We ran r²SCAN+D4 on PtTe in R-3m and found that its area-normalized exfoliation energy is 37.2 meV/Å^2. When GeS in P-3m1 is calculated with r²SCAN+D4, the area-normalized exfoliation energy is 14.5 meV/Å^2. When silver iodide-IV is calculated with r²SCAN+D4, the area-normalized exfoliation energy is 12.6 meV/Å^2. When KGdBr₄ in P2/m, No. 10 is calculated with r²SCAN+rVV10, the area-normalized exfoliation energy is 9.1 meV/Å^2. When LaSnI in P3̄m1, No. 164 is calculated with r²SCAN+rVV10, the area-normalized exfoliation energy is 11.9 meV/Å^2. When thallium oxychloride in Pmmn, No. 59 is calculated with rev-vdW-DF2, the area-normalized exfoliation energy is 11.7 meV/Å^2 and the electron affinity (EA) of the free-standing layer is 6.69 eV. We ran r²SCAN+D4 on 1T-platinum diselenide in P3̄m1, No. 164 and found that its area-normalized exfoliation energy is 19.6 meV/Å^2 and its non-dispersion part of the exfoliation energy is 3.6 meV/Å^2. We ran optB86b-vdW on ZrTeSe in P2₁/m, No. 11 and found that its area-normalized exfoliation energy is 24.2 meV/Å^2. We ran r²SCAN+rVV10 on VNBr₂ in C2/m, No. 12 and found that its area-normalized exfoliation energy is 14.3 meV/Å^2. We ran r²SCAN+rVV10 on zirconium nitride bromide in P3̄m1, No. 164 and found that its area-normalized exfoliation energy is 16.2 meV/Å^2. We ran r²SCAN+rVV10 on MnICl in Pmmn and found that its area-normalized exfoliation energy is 9.7 meV/Å^2. When vanadium(III) oxybromide in R3̄m, No. 166 is calculated with r²SCAN+rVV10, the area-normalized exfoliation energy is 17.9 meV/Å^2. We ran r²SCAN+rVV10 on Cr₃TeBr₇ in P3m1, No. 156 and found that its area-normalized exfoliation energy is 13.9 meV/Å^2. When TaIrTe4 in Pmn21 is calculated with r²SCAN+rVV10, the area-normalized exfoliation energy is 22.6 meV/Å^2 and the non-dispersion part of the exfoliation energy is 5.1 meV/Å^2. When CrICl in Pmmn, No. 59 is calculated with r²SCAN+rVV10, the area-normalized exfoliation energy is 12.6 meV/Å^2. We ran r²SCAN+D4 on GaOBr in Pca21 and found that its area-normalized exfoliation energy is 11.7 meV/Å^2 and its electron affinity (EA) of the free-standing layer is 4.44 eV. When YCBr in C2/m, No. 12 is calculated with optB86b-vdW, the area-normalized exfoliation energy is 17.7 meV/Å^2. We ran r²SCAN+rVV10 on BiMgAsTe₄ in P2₁/m, No. 11 and found that its area-normalized exfoliation energy is 42.3 meV/Å^2 and its non-dispersion part of the exfoliation energy is 25.7 meV/Å^2. We ran r²SCAN+rVV10 on Be2H2(NH2)Br in C2 and found that its area-normalized exfoliation energy is 26.2 meV/Å^2. When NbS₂ICl in Cm, No. 8 is calculated with r²SCAN+rVV10, the area-normalized exfoliation energy is 12.7 meV/Å^2. When manganese disulfide in R3̄m, No. 166 is calculated with r²SCAN+rVV10, the area-normalized exfoliation energy is 19.4 meV/Å^2. When AuI in P42/ncm is calculated with r²SCAN+rVV10, the area-normalized exfoliation energy is 16.9 meV/Å^2. We ran r²SCAN+rVV10 on MgH₂F₄ in P2₁/c, No. 14 (orbitals: F H Mg) and found that its area-normalized exfoliation energy is 14.7 meV/Å^2, its proportion of fluorine s states at the top of the valence band of a free-standing single layer is 0.0 %, its relative F-p weight at the valence band edge of the isolated layer is 100 %, its proportion of hydrogen s states at the top of the valence band of a free-standing single layer is 0.0 %, its proportion of magnesium s states at the top of the valence band of a free-standing single layer is 0.0 % and its proportion of fluorine s states at the bottom of the conduction band of a free-standing single layer is 18 %. We ran r²SCAN+rVV10 on Ti2CCl2 in P-3m1 and found that its area-normalized exfoliation energy is 18.8 meV/Å^2. We ran r²SCAN+rVV10 on InTiSBr5 in P2/m (orbitals: Br In S Ti) and found that its area-normalized exfoliation energy is 12.1 meV/Å^2, its proportion of bromine s states at the top of the valence band of a free-standing single layer is 0.0 %, its relative Br-p weight at the valence band edge of the isolated layer is 51 %, its proportion of indium s states at the top of the valence band of a free-standing single layer is 0.0 %, its relative In-p weight at the valence band edge of the isolated layer is 0.0 % and its proportion of sulfur s states at the top of the valence band of a free-standing single layer is 0.0 %. When manganese(II) iodide in P3̄m1, No. 164 is calculated with r²SCAN+rVV10, the area-normalized exfoliation energy is 13.1 meV/Å^2. When gadolinium oxychloride in R3̄m, No. 166 is calculated with r²SCAN+rVV10, the area-normalized exfoliation energy is 13.0 meV/Å^2 and the non-dispersion part of the exfoliation energy is 1.6 meV/Å^2. When Bi2Ge2Po2Te3 in P3m1 is calculated with r²SCAN+D4, the area-normalized exfoliation energy is 17.9 meV/Å^2. We ran r²SCAN+rVV10 on Gd₂CI₂ in P3̄m1, No. 164 and found that its area-normalized exfoliation energy is 16.1 meV/Å^2 and its non-dispersion part of the exfoliation energy is 2.6 meV/Å^2. We ran vdW-DF3-opt2 on TlOsOBr₄ in C2/m, No. 12 and found that its area-normalized exfoliation energy is 20.2 meV/Å^2, its IP of the freestanding monolayer is 6.14 eV, its 2D magnetization M2D of a freestanding layer is 0 μB per nm², its calculated band gap increase from bulk to freestanding monolayer is 0.00 eV and its vacuum potential step across an isolated monolayer is 0.00 eV. When ordered ZrI₀.₂₅Cl₀.₇₅ in Pm, No. 6 is calculated with optB86b-vdW, the area-normalized exfoliation energy is 18.3 meV/Å^2. When lithium chloride monoammoniate in P2₁, No. 4 is calculated with optB86b-vdW, the area-normalized exfoliation energy is 20.3 meV/Å^2.